Computed values

We ran PBEsol+DMFT on Fe4MnCoPt4Ni2 (P4mm) and found that its largest lasting moment of a d shell in the paramagnet is 3.502 μB and its largest instantaneous moment of a d shell is 3.671 μB.
When CsPbPdCl₆ (cesium lead palladium chloride) (C2, monoclinic) is calculated with HSE, the computed least direct gap is 2.11 eV.